DFT results

crystal  space group  method  result
pyrite-type ruthenium ditelluride  -  r²SCAN+rVV10  unit-cell volume 264.2 Å³; number of atoms in the cell 12
zinc-blende MgSe  F-43m  WC  unit-cell volume 209.3 Å³; number of formula units Z 4
alpha-NaMnO2  C2/m  r²SCAN+U  unit-cell volume (8 atoms) 86.32 Å³
LaPd2Al3  P6/mmm  r2SCAN  unit-cell volume (6 atoms) 112.0 Å³